Computed values

r²SCAN run on Sr2YNbO6 (P21/c), gap: HSE06, wavelength: 589, thickness: 500 finished: computed EP at the smallest direct gap = 0.00 eV
OFR2 run on PtAuAgIn (P42/mmc) finished: density of states N(E) averaged over approximately EF ± 0.2 eV = 0.351 states/eV per atom